Calculated properties

We ran DFT-r2SCAN on rhombohedral Ag2HfO6Te [R3, No. 146] and found that its NN Te–O separation is 1.93 Å, its NN Hf–O separation is 2.06 Å and its NN Ag–O separation is 2.39 Å.
We ran r²SCAN+rVV10 on triclinic C7H7BrN2O [P-1, No. 2] and found that its NN H–N separation is 1.04 Å, its NN C–H separation is 1.08 Å, its NN C–O separation is 1.21 Å, its NN C–N separation is 1.35 Å and its NN H–Br separation is 2.21 Å.
We ran r²SCAN+rVV10 on Rb2KAs2 [C2/c] and found that its nearest-neighbour spacing d(As–As) is 2.40 Å, its NN K–As separation is 3.37 Å and its NN Rb–As separation is 3.53 Å.
We ran DFT-r2SCAN on monoclinic Mn2N8NiSr8 [C2/m, No. 12] and found that its NN Mn–N separation is 1.73 Å, its NN Ni–N separation is 1.76 Å and its NN Sr–N separation is 2.52 Å.
When monoclinic SbSe3Te [P21/m, No. 11] is calculated with r²SCAN+rVV10, the NN Te–Se separation is 2.42 Å and the NN Sb–Se separation is 2.69 Å.
We ran r²SCAN+rVV10 on Tl2GeTe5 [P4/mbm] and found that its NN Ge–Te separation is 2.60 Å, its nearest-neighbour spacing d(Te–Te) is 2.93 Å and its NN Tl–Te separation is 3.40 Å.
We ran DFT-r2SCAN on orthorhombic Ga2Pd [Cmce, No. 64] and found that its NN Pd–Ga separation is 2.57 Å.
When orthorhombic MgMn2Se3 [Immm, No. 71] is calculated with DFT-r2SCAN, the NN Mn–Se separation is 2.71 Å and the NN Mg–Se separation is 2.72 Å.
When TiNiSi-type GePtTi is calculated with DFT-r2SCAN, the NN Pt–Ge separation is 2.44 Å and the NN Ti–Ge separation is 2.66 Å.
We ran DFT-r2SCAN on trigonal Au7Cu3Pd [P3m1, No. 156] and found that its NN Pd–Cu separation is 2.59 Å and its NN Cu–Au separation is 2.62 Å.
We ran r²SCAN+rVV10 on monoclinic AsIrLa4S2 [P2/m, No. 10] and found that its NN La–Ir separation is 2.82 Å, its NN La–S separation is 2.96 Å and its NN La–As separation is 2.99 Å.
When tetragonal AuNbTa2 [P4/mmm, No. 123] is calculated with DFT-r2SCAN, the NN Ta–Nb separation is 2.82 Å and the NN Ta–Au separation is 2.89 Å.
We ran DFT-r2SCAN on Ra4LaIr3O12 [C2/m] and found that its NN Ir–O separation is 1.92 Å, its NN La–O separation is 2.33 Å and its NN Ra–O separation is 2.95 Å.
We ran r²SCAN+U on trigonal Br6NpSnTl [P-31c, No. 163] and found that its NN Np–Br separation is 2.91 Å, its NN Sn–Br separation is 2.99 Å and its NN Tl–Br separation is 3.34 Å.
When monoclinic C5H3Cl2HgI2N [C2/c, No. 15] is calculated with r²SCAN+rVV10, the NN C–H separation is 1.08 Å, the NN C–N separation is 1.33 Å, the nearest-neighbour spacing d(C–C) is 1.39 Å, the NN C–Cl separation is 1.72 Å, the NN Hg–N separation is 2.52 Å and the NN Hg–I separation is 2.66 Å.
When rhombohedral ordered Hf0.75Zr0.25Al2 [R3m, No. 160] is calculated with DFT-r2SCAN, the nearest-neighbour spacing d(Al–Al) is 2.63 Å, the NN Hf–Al separation is 3.07 Å and the NN Zr–Al separation is 3.09 Å.